| formula | symmetry | functional | result |
|---|---|---|---|
| tetragonal Rh2FeMg | P4/mmm, tetragonal | DFT (r2SCAN) | mean atoms-in-molecules (AIM) charge on Mg 1.58 e; mean atoms-in-molecules (AIM) charge on Fe 0.70 e; mean atoms-in-molecules (AIM) charge on Rh -1.14 e |
| olivine-type CoLiAsO4 | - | r2SCAN+U | mean atoms-in-molecules (AIM) charge on Li 0.91 e; mean atoms-in-molecules (AIM) charge on Co 1.46 e; mean atoms-in-molecules (AIM) charge on As 2.77 e; mean atoms-in-molecules (AIM) charge on O -1.28 e |
| tetragonal Ni2SrGe2 | I4/mmm, tetragonal | DFT (r2SCAN) | mean atoms-in-molecules (AIM) charge on Sr 1.39 e; mean atoms-in-molecules (AIM) charge on Ni -0.29 e; mean atoms-in-molecules (AIM) charge on Ge -0.41 e |
| trigonal GaZnAgF6 | P-31c, trigonal | DFT (r2SCAN) | mean atoms-in-molecules (AIM) charge on Ag 0.84 e; mean atoms-in-molecules (AIM) charge on Zn 1.52 e; mean atoms-in-molecules (AIM) charge on Ga 2.19 e; mean atoms-in-molecules (AIM) charge on F -0.76 e |
| orthorhombic Al12FeV | Amm2, orthorhombic | DFT (r2SCAN) | mean atoms-in-molecules (AIM) charge on V -0.90 e; mean atoms-in-molecules (AIM) charge on Fe -4.50 e; mean atoms-in-molecules (AIM) charge on Al 0.45 e |
| rhombohedral ZnCo3Hf2 | R-3m, rhombohedral | DFT (r2SCAN) | mean atoms-in-molecules (AIM) charge on Hf 1.34 e; mean atoms-in-molecules (AIM) charge on Co -0.71 e; mean atoms-in-molecules (AIM) charge on Zn -0.55 e |
| monoclinic Am3Al4LaO12 | C2, monoclinic | DFT (r2SCAN) | mean atoms-in-molecules (AIM) charge on La 2.14 e; mean atoms-in-molecules (AIM) charge on Al 2.60 e; mean atoms-in-molecules (AIM) charge on Am 2.09 e; mean atoms-in-molecules (AIM) charge on O -1.56 e |
| tetragonal FeNb4Ge | P4/mcc, tetragonal | DFT (r2SCAN) | mean atoms-in-molecules (AIM) charge on Nb 0.59 e; mean atoms-in-molecules (AIM) charge on Fe -1.18 e; mean atoms-in-molecules (AIM) charge on Ge -1.18 e |
| KInCr2O8 | R-3 | DFT (r2SCAN) | mean atoms-in-molecules (AIM) charge on K 0.90 e; mean atoms-in-molecules (AIM) charge on In 2.10 e; mean atoms-in-molecules (AIM) charge on Cr 2.20 e; mean atoms-in-molecules (AIM) charge on O -0.92 e |
| rhombohedral In4MnLiSe8 | R3m, rhombohedral | r2SCAN+rVV10 | mean atoms-in-molecules (AIM) charge on Li 0.88 e; mean atoms-in-molecules (AIM) charge on Mn 1.22 e; mean atoms-in-molecules (AIM) charge on In 1.24 e; mean atoms-in-molecules (AIM) charge on Se -0.88 e |
| RhPdSn | Pnma | DFT (r2SCAN) | mean atoms-in-molecules (AIM) charge on Rh -0.49 e; mean atoms-in-molecules (AIM) charge on Pd -0.32 e; mean atoms-in-molecules (AIM) charge on Sn 0.81 e |
| Rb2Mo3As3 | P-6m2 | r2SCAN+rVV10 | mean atoms-in-molecules (AIM) charge on Rb 0.75 e; mean atoms-in-molecules (AIM) charge on Mo 0.53 e; mean atoms-in-molecules (AIM) charge on As -1.03 e |
| monoclinic InPdTe4 | C2/m, monoclinic | r2SCAN+rVV10 | mean atoms-in-molecules (AIM) charge on Pd -0.12 e; mean atoms-in-molecules (AIM) charge on In 0.75 e; mean atoms-in-molecules (AIM) charge on Te -0.16 e |
| tetragonal ZnCu2Pd9 | P4/mmm, tetragonal | DFT (r2SCAN) | mean atoms-in-molecules (AIM) charge on Pd -0.14 e; mean atoms-in-molecules (AIM) charge on Cu 0.31 e; mean atoms-in-molecules (AIM) charge on Zn 0.59 e |
| orthorhombic Ba6PS4 | Cmcm, orthorhombic | r2SCAN+rVV10 | mean atoms-in-molecules (AIM) charge on Ba 1.33 e; mean atoms-in-molecules (AIM) charge on P -1.94 e; mean atoms-in-molecules (AIM) charge on S -1.48 e |
| monoclinic VPuTlO6 | C2, monoclinic | r2SCAN+U | mean atoms-in-molecules (AIM) charge on Tl 0.87 e; mean atoms-in-molecules (AIM) charge on Pu 2.74 e; mean atoms-in-molecules (AIM) charge on V 2.26 e; mean atoms-in-molecules (AIM) charge on O -0.98 e |
| monoclinic Am5CmN6 | C2/m, monoclinic | DFT (r2SCAN) | mean atoms-in-molecules (AIM) charge on Am 1.64 e; ⟨q_Bader⟩(Cm) 1.72 e; mean atoms-in-molecules (AIM) charge on N -1.65 e |
| Sc6SiSe2S3 | C2/m | DFT (r2SCAN) | mean atoms-in-molecules (AIM) charge on Sc 1.62 e; mean atoms-in-molecules (AIM) charge on Si -2.01 e; mean atoms-in-molecules (AIM) charge on Se -1.45 e; mean atoms-in-molecules (AIM) charge on S -1.60 e |
| ZrRhPtAu | Pmmm | DFT (r2SCAN) | mean atoms-in-molecules (AIM) charge on Zr 1.88 e; mean atoms-in-molecules (AIM) charge on Rh -0.47 e; mean atoms-in-molecules (AIM) charge on Pt -0.81 e; mean atoms-in-molecules (AIM) charge on Au -0.59 e |
| triclinic Co2Bi11O20 | P1, triclinic | r2SCAN+U | mean atoms-in-molecules (AIM) charge on Bi 1.89 e; mean atoms-in-molecules (AIM) charge on Co 1.66 e; mean atoms-in-molecules (AIM) charge on O -1.21 e |
| KCuHfS3 | Cmcm | DFT (r2SCAN) | mean atoms-in-molecules (AIM) charge on K 0.84 e; mean atoms-in-molecules (AIM) charge on Cu 0.44 e; mean atoms-in-molecules (AIM) charge on Hf 2.23 e; mean atoms-in-molecules (AIM) charge on S -1.17 e |
| tetragonal PtNiO4 | I4_1md, tetragonal | r2SCAN+U | mean atoms-in-molecules (AIM) charge on Ni 1.50 e; mean atoms-in-molecules (AIM) charge on Pt 1.91 e; mean atoms-in-molecules (AIM) charge on O -0.85 e |
| CaFe2In9 | P6/mmm | DFT (r2SCAN) | mean atoms-in-molecules (AIM) charge on Ca 1.42 e; mean atoms-in-molecules (AIM) charge on Fe -0.19 e; mean atoms-in-molecules (AIM) charge on In -0.12 e |
| monoclinic ScKTe2O8 | C2/c, monoclinic | DFT (r2SCAN) | mean atoms-in-molecules (AIM) charge on K 0.87 e; mean atoms-in-molecules (AIM) charge on Sc 2.18 e; mean atoms-in-molecules (AIM) charge on Te 3.43 e; mean atoms-in-molecules (AIM) charge on O -1.24 e |
| hexagonal In3PdCa2 | P6_3/mmc, hexagonal | DFT (r2SCAN) | mean atoms-in-molecules (AIM) charge on Ca 1.34 e; mean atoms-in-molecules (AIM) charge on Pd -1.12 e; mean atoms-in-molecules (AIM) charge on In -0.52 e |
| tetragonal AgAcLiGe2 | I-4m2, tetragonal | DFT (r2SCAN) | mean atoms-in-molecules (AIM) charge on Li 0.85 e; mean atoms-in-molecules (AIM) charge on Ac 1.69 e; mean atoms-in-molecules (AIM) charge on Ag -0.49 e; mean atoms-in-molecules (AIM) charge on Ge -1.03 e |
| HfCoZnAl | F-43m | DFT (r2SCAN) | mean atoms-in-molecules (AIM) charge on Hf 1.34 e; mean atoms-in-molecules (AIM) charge on Co -1.58 e; mean atoms-in-molecules (AIM) charge on Zn -0.87 e; mean atoms-in-molecules (AIM) charge on Al 1.11 e |
| orthorhombic Au2AgHf | Pmmn, orthorhombic | DFT (r2SCAN) | mean atoms-in-molecules (AIM) charge on Hf 1.90 e; mean atoms-in-molecules (AIM) charge on Ag -0.13 e; mean atoms-in-molecules (AIM) charge on Au -0.89 e |
| cubic Be13Th | Fm-3c, cubic | DFT (r2SCAN) | mean atoms-in-molecules (AIM) charge on Th 1.53 e; mean atoms-in-molecules (AIM) charge on Be -0.12 e |
| tetragonal Ba2SbO2Se2 | I4/mmm, tetragonal | DFT (r2SCAN) | mean atoms-in-molecules (AIM) charge on Ba 1.49 e; mean atoms-in-molecules (AIM) charge on Sb 1.85 e; mean atoms-in-molecules (AIM) charge on O -1.31 e; mean atoms-in-molecules (AIM) charge on Se -1.10 e |
| triclinic FeAl2P3O12 | P1, triclinic | r2SCAN+U | mean atoms-in-molecules (AIM) charge on Fe 1.97 e; mean atoms-in-molecules (AIM) charge on Al 2.60 e; mean atoms-in-molecules (AIM) charge on P 3.93 e; mean atoms-in-molecules (AIM) charge on O -1.58 e |
| rhombohedral SnPd2Sr | R-3m, rhombohedral | DFT (r2SCAN) | mean atoms-in-molecules (AIM) charge on Sr 1.43 e; mean atoms-in-molecules (AIM) charge on Pd -0.78 e; mean atoms-in-molecules (AIM) charge on Sn 0.13 e |